TaRu2Zn (space group Fm-3m, No. 225)
functional: DFT-r2SCAN
plasma frequency ωp: 4.82 eV
rms band velocity at the Fermi level: 3.92 ×10⁵ m/s
ρλ: 9.02 ×10⁻¹⁶ Ω m²

YRhAu2 (space group P4/mmm, No. 123)
functional: DFT-r2SCAN
plasma frequency ωp: 3.51 eV
rms band velocity at the Fermi level: 7.78 ×10⁵ m/s
ρλ: 32.7 ×10⁻¹⁶ Ω m²
plasma frequency along the direction where it is lowest: 3.03 eV
largest principal value of ωp: 3.73 eV
product of resistivity and electron mean free path along the most favourable axis: 29.2 ×10⁻¹⁶ Ω m²

TaNbCrMn (space group F-43m, No. 216)
functional: DFT-r2SCAN
plasma frequency ωp: 5.39 eV
rms band velocity at the Fermi level: 5.65 ×10⁵ m/s
ρλ: 10.8 ×10⁻¹⁶ Ω m²
spin polarization of the current: -53 %

VAgAu2 (space group P4/mmm, No. 123)
functional: DFT-r2SCAN
plasma frequency ωp: 4.55 eV
rms band velocity at the Fermi level: 5.73 ×10⁵ m/s
ρλ: 14.5 ×10⁻¹⁶ Ω m²
plasma frequency along the direction where it is lowest: 3.89 eV
largest principal value of ωp: 4.85 eV
product of resistivity and electron mean free path along the most favourable axis: 13.0 ×10⁻¹⁶ Ω m²